Simulation summary

LDA gives In1 N1 Zr3 (Pm3̄m) (uniaxial strain ∥ [001]: -3%) a uniaxial stress, positive in tension of -3.359 GPa.
r2SCAN predicts that As1 In4 N3 (P3m1) (uniaxial strain ∥ [0001]: -3.6%) has a uniaxial stress, positive in tension of -4.740 GPa.